DFT results

r2SCAN+U predicts that FeHPO3 [P21] has a crystallographic density Dx of 2.81 g/cm^3 and a signed distance to the hull of all other phases (positive above) of 50 meV per atom.
r2SCAN gives Ir2Al2Si [P-3m1] a crystallographic density Dx of 10.32 g/cm^3, an atomization energy per atom of 6.02 eV atom⁻¹ and a total density of states (TDOS) at EF of 0.35 per eV per atom.